Calculated properties

Crystal	Space group	System	Functional	Remark	IP (G0W0, most stable surface) [eV]	Surface EA (G0W0) [eV]
SrTeO4	Pbcn	(010) face	band alignment in G0W0 (on r²SCAN's bands)	about 1.4 eV more on a face of like energy	7.53	2.09